DFT results

r²SCAN gives Pb<sub>3</sub>CdSeTe<sub>3</sub> (space group #8) a unit cell volume (16 atoms) of 515.9 Å³.
r²SCAN gives PtGe7SeTe7 (space group Cm) a unit cell volume of 831.9 Å³ and a number of atoms in the cell of 32.
WC gives LiCu<sub>2</sub>Si (space group #225) a unit cell volume of 184.1 Å³, a number of formula units Z of 4 and a volume per atom of 11.51 Å³.
EAM (force field) predicts that Co<sub>2</sub>AgCu (space group #160) has a unit cell volume (hexagonal axes, Z = 3) of 157.1 Å³.
BEEF-vdW predicts that Ir5CoAl4 (space group P4/mmm) has a unit cell volume of 136.8 Å³, a number of atoms in the cell of 10 and a volume per atom of 13.68 Å³.
GGA-PBEsol predicts that Ga<sub>6</sub>P<sub>3</sub>SbAs<sub>2</sub> (space group #8) has a unit cell volume (Z = 2) of 532.9 Å³ and a volume per atom of 22.20 Å³.
GGA-PBEsol predicts that FeNiP (space group #129) has a unit cell volume of 65.93 Å³, a number of formula units Z of 2 and a volume per atom of 10.99 Å³.
r²SCAN predicts that Sm5Ir2Tl (space group I4/mcm) has a unit cell volume (32 atoms) of 862.4 Å³.
EAM (force field) gives TiTaMo<sub>6</sub> (space group #123) a unit cell volume (Z = 1) of 128.3 Å³.
r2SCAN+rVV10 predicts that AgNbI<sub>6</sub> (space group #163) has a unit cell volume of 560.8 Å³ and a number of formula units Z of 2.
r²SCAN predicts that MgWIr<sub>2</sub> (space group #123) has a unit cell volume (Z = 1) of 59.88 Å³ and a volume per atom of 14.97 Å³.
r²SCAN gives Ti<sub>4</sub>V<sub>2</sub>C<sub>3</sub> (space group #157) a unit cell volume (9 atoms) of 110.3 Å³.